Compound & Space group & Method & Result \\
\hline
Os2Be7Si2B & R3m, no. 160 & DFT-PBEsol & phonon-limited resistivity at 300 K along the best direction 54.33 μΩ cm; ratio of the highest to the lowest resistivity by direction 1.29; phonon-limited resistivity at 77 K by Ziman's formula 6.42 μΩ cm; rise of the phonon-limited resistivity with temperature at 300 K 0.437 % per K; Drude lifetime of the electrons at 300 K 10.8 fs; plasma energy in PBEsol 2.78 eV \\
LaPd2As2 & I4/mmm, no. 139 & DFT (r2SCAN) & phonon-limited resistivity at 300 K along the best direction 30.25 μΩ cm \\
CsLaHg2Cd2 & P-3m1, no. 164 & DFT-PBEsol & phonon-limited resistivity at 300 K along the best direction 34.45 μΩ cm; ratio of the highest to the lowest resistivity by direction 6.46; phonon-limited resistivity at 77 K by Ziman's formula 10.95 μΩ cm; rise of the phonon-limited resistivity with temperature at 300 K 0.34 % per K; Drude lifetime of the electrons at 300 K 8.1 fs; plasma energy in PBEsol 3.55 eV \\
YCuSn & P63mc, no. 186 & DFT-PBEsol & phonon-limited resistivity at 300 K along the best direction 16.97 μΩ cm; ratio of the highest to the lowest resistivity by direction 2.97 \\
Ba2Hg & I4/mmm & DFT (r2SCAN) & phonon-limited resistivity at 300 K along the best direction 36.96 μΩ cm; ratio of the highest to the lowest resistivity by direction 1.22; phonon-limited resistivity at 77 K by Ziman's formula in r2SCAN 9.31 μΩ cm; rise of the phonon-limited resistivity with temperature at 300 K in r2SCAN 0.337 % per K; Drude lifetime of the electrons at 300 K in r2SCAN 9.8 fs; plasma energy in r2SCAN 3.56 eV \\
Zr2OsN2 & I4/mmm, no. 139 & DFT-PBEsol & phonon-limited resistivity at 300 K along the best direction 39.25 μΩ cm; ratio of the highest to the lowest resistivity by direction 1.27; phonon-limited resistivity at 77 K by Ziman's formula 4.50 μΩ cm; rise of the phonon-limited resistivity with temperature at 300 K 0.44 % per K; Drude lifetime of the electrons at 300 K 7.9 fs; plasma energy in PBEsol 3.82 eV \\
Ru2B3 & P63/mmc, no. 194 & DFT (r2SCAN) & phonon-limited resistivity at 300 K along the best direction 4.31 μΩ cm; ratio of the highest to the lowest resistivity by direction 1.94; phonon-limited resistivity at 77 K by Ziman's formula in r2SCAN 0.35 μΩ cm; rise of the phonon-limited resistivity with temperature at 300 K in r2SCAN 0.466 % per K; Drude lifetime of the electrons at 300 K in r2SCAN 39.6 fs; plasma energy in r2SCAN 4.90 eV \\
CaRhHgH & P-6m2 & DFT-PBEsol & phonon-limited resistivity at 300 K along the best direction 11.72 μΩ cm; ratio of the highest to the lowest resistivity by direction 1.06; phonon-limited resistivity at 77 K by Ziman's formula 1.79 μΩ cm; rise of the phonon-limited resistivity with temperature at 300 K 0.40 % per K; Drude lifetime of the electrons at 300 K 17.1 fs; plasma energy in PBEsol 4.90 eV \\
MgTi4C2S & P-6m2 & DFT (r2SCAN) & phonon-limited resistivity at 300 K along the best direction 18.63 μΩ cm; ratio of the highest to the lowest resistivity by direction 3.87; phonon-limited resistivity at 77 K by Ziman's formula in r2SCAN 2.29 μΩ cm; Drude lifetime of the electrons at 300 K in r2SCAN 21.0 fs; plasma energy in r2SCAN 3.07 eV; resistivity at 300 K of a square wire 8 nm wide in r2SCAN 30.7 μΩ cm \\
Zr4C3Se & R-3m, no. 166 & DFT-PBEsol & phonon-limited resistivity at 300 K along the best direction 18.61 μΩ cm; ratio of the highest to the lowest resistivity by direction 4.81; phonon-limited resistivity at 77 K by Ziman's formula 2.31 μΩ cm; rise of the phonon-limited resistivity with temperature at 300 K 0.44 % per K; Drude lifetime of the electrons at 300 K 20.5 fs; plasma energy in PBEsol 3.07 eV \\
LaRh2Ge2 & I4/mmm, no. 139 & DFT-PBEsol & phonon-limited resistivity at 300 K along the best direction 14.89 μΩ cm; ratio of the highest to the lowest resistivity by direction 2.59; resistivity at 300 K of a square wire 8 nm wide 22.6 μΩ cm \\
PtInSn & F-43m, no. 216 & DFT-PBEsol & phonon-limited resistivity at 300 K along the best direction 7.80 μΩ cm; ratio of the highest to the lowest resistivity by direction 1.00; phonon-limited resistivity at 77 K by Ziman's formula 1.51 μΩ cm; rise of the phonon-limited resistivity with temperature at 300 K 0.35 % per K; Drude lifetime of the electrons at 300 K 14.2 fs; plasma energy in PBEsol 6.63 eV \\